Simulation summary

Within r2SCAN, GdFeSi [P4/nmm] is found to have an average energy of a set of vacancies of 2.17 eV.

Li2RhZn [F-43m] was studied in r2SCAN, where its average energy of a set of vacancies equals 0.99 eV.

RhCuBe2 [P4/mmm] was studied in r2SCAN, where its average energy of a set of vacancies equals 1.13 eV.

Within r2SCAN, FeRh3 [I4/mmm] is found to have an average energy of a set of vacancies of 1.84 eV.

Hf3ZrNi4 [Imm2] was studied in r2SCAN, where its average energy of a set of vacancies equals 2.24 eV.

Within r2SCAN, L12 Zr3In is found to have an average energy of a set of vacancies of 2.26 eV.

Within LDA, SrPd5 [P6/mmm] is found to have an average energy of a set of vacancies of 1.43 eV.

HfPt5Ga [P4/mmm] was studied in r2SCAN, where its average energy of a set of vacancies equals 1.73 eV.